According to derived from a search for surface states (r²SCAN), As2 Mg2 Sr1 [P3̄m1] has a share of the crystal's semilocal gap that the face keeps of 100 %.